r2SCAN+rVV10 run on Sr₃MgO (space group No. 221) finished: volume = 29.5 Å3/atom
HSE06 run on Cs₃AsO₄ (space group No. 62) finished: high-frequency dielectric constant = 2.67, index of refraction (n) = 1.63, Δn = 0.003, reflectivity below the band gap = 0.058, high-frequency polarizability α_∞ = 16.1 Å³ per formula unit
HSE06 run on Hf₃₃.₃₃O₆₆.₆₇ glass (at.%), Ptᵢ defect, mean across sites (remark: this method missed its lab check; a learned potential made the glass) finished: vertical trap level above the valence band edge for q = +1 → +2 = 0.84 eV, vertical defect level below E_c, charge state +1 to +2 = 4.78 eV, vertical trap level above the valence band edge for q = +1 → 0 = 3.83 eV, vertical defect level below E_c, charge state +1 to 0 = 1.79 eV, vertical trap level above the valence band edge for q = 0 → +1 = 0.94 eV, vertical defect level below E_c, charge state 0 to +1 = 4.68 eV
HSE06 + SOC run on BaYCuTe₂S (space group No. 63), p-type carriers finished: (PF/τ)_max (300 K) = 6.6 ×10¹⁰ W/(m K² s), (PF/τ)_max (600 K) = 18 ×10¹⁰ W/(m K² s), (PF/τ)_max (900 K) = 30 ×10¹⁰ W/(m K² s)
PBEsol + SOC run on BaPt3Cu2 (space group P6/mmm) finished: electron-phonon coupling parameter λ_ep = 0.24, partial λ of the lowest three phonon branches relative to λ_tot = 29 %, superconducting critical temperature T_c = 0.00 K, T_c^aniso = 0.00 K, γ (with electron-phonon mass enhancement) = 8.2 mJ/(K² mol of formula units), density of states at the Fermi level for both spins = 0.47 per eV per atom
r2SCAN run on MnCo₄Ga₃ (space group No. 166) finished: calculated E_g = 0.00 eV
r2SCAN run on Sc₄Pd₃Cu (space group No. 123) finished: plasma frequency ω_p = 5.26 eV, rms Fermi velocity ⟨v_F²⟩^(1/2) = 5.71 ×10⁵ m/s, ρ_0λ product = 10.6 ×10⁻¹⁶ Ω m², minimum plasma frequency = 3.62 eV, largest principal plasma frequency = 5.92 eV, ρλ along the most favorable axis = 8.50 ×10⁻¹⁶ Ω m²
r2SCAN run on ZrNbAlC (space group No. 186) finished: per-atom electron population of the occupied Zr(4d) states = 3.0, occupied Zr 4d band centre relative to E_F = -2.60 eV, per-atom electron population of the occupied Nb(4d) states = 4.1, occupied Nb 4d band centre relative to E_F = -2.86 eV, per-atom electron population of the occupied Al(3p) states = 2.2, occupied Al 3p band centre relative to E_F = -2.46 eV
PBEsol run on Ba₂InPO₆ (space group No. 225), with the lattice vectors of Ba₂InSbO₆ finished: lowest zone-center optical phonon frequency (negative if imaginary) = -209.1 cm^-1
r2SCAN run on ordered PtGe₀.₅Si₀.₅ (space group No. 26) finished: interband part of Im ε(ω) at a photon energy of 3 eV = 18, interband part of Im ε(ω) at a photon energy of 5 eV = 11
r2SCAN+rVV10 run on Rb₂CeNdSe₄ (space group No. 10) (remark: 4f levels left out) finished: distance to the convex hull = 0.0 meV per atom, theoretical density = 4.92 g/cm^3, net moment μ_net not counting the neodymium 4f electrons = 0.00 μB per formula unit
r2SCAN+rVV10 run on C₁₄H₈AgN₃O₃ (space group No. 2) finished: E_f = 0.12 eV atom⁻¹
HSE06 + SOC run on ZrTi₂Ni₄As₄ (space group No. 6), p-type carriers finished: Seebeck coefficient at 600 K and a carrier concentration of 1e+18 cm⁻³ = 1 uV/K, Seebeck coefficient at 600 K and a carrier concentration of 1e+19 cm⁻³ = 1 uV/K, Seebeck coefficient at 600 K and a carrier concentration of 1e+20 cm⁻³ = 7 uV/K, Seebeck coefficient at 600 K and a carrier concentration of 1e+21 cm⁻³ = 31 uV/K
HSE06 + SOC run on Y2SiO5 (space group P21/c), holes finished: (PF/τ)_max (300 K) = 11 ×10¹⁰ W/(m K² s), (PF/τ)_max (600 K) = 12 ×10¹⁰ W/(m K² s), (PF/τ)_max (900 K) = 11 ×10¹⁰ W/(m K² s)
r2SCAN run on FeAl₂B₂ (space group No. 127) finished: C11 = 457 GPa, C12 = 96.5 GPa, C13 = 77.6 GPa, C33 = 362 GPa, C44 = 93.1 GPa, C66 = 182 GPa
r2SCAN+rVV10 shifted to the HSE06 gap run on C₄H₁₂AlLi (space group No. 14) finished: index of refraction at 4° to the a-axis for a wavelength of 589 nm = 1.57, n_b(589 nm) = 1.58, refractive index at 589 nm for light polarized nearly perpendicular to the ab plane = 1.59